Formula  Symmetry  Method  Result
ordered Sr0.5Ca0.5RuGe  P4mm  r2SCAN  product of resistivity and electron mean free path along the least favourable axis 150 ×10⁻¹⁶ Ω m²
CoRhSi  P4/nmm  r2SCAN  product of resistivity and electron mean free path along the least favourable axis 31.5 ×10⁻¹⁶ Ω m²
KNaIrBr6  P312  r²SCAN+rVV10  product of resistivity and electron mean free path along the least favourable axis 143 ×10⁻¹⁶ Ω m²; current spin polarization -100 %
Ca2PdPt3Sn4  P-4m2  r2SCAN  product of resistivity and electron mean free path along the least favourable axis 42.2 ×10⁻¹⁶ Ω m²
HfMoAg  P4/nmm  r2SCAN  product of resistivity and electron mean free path along the least favourable axis 17.2 ×10⁻¹⁶ Ω m²
CeIrAl  Pnma  r2SCAN  product of resistivity and electron mean free path along the least favourable axis 47.7 ×10⁻¹⁶ Ω m²
URh5Zn2  I4/mmm  r2SCAN  product of resistivity and electron mean free path along the least favourable axis 56.5 ×10⁻¹⁶ Ω m²; current spin polarization -37 %
Sr2ZnGe2  C2/m  r2SCAN  product of resistivity and electron mean free path along the least favourable axis 281 ×10⁻¹⁶ Ω m²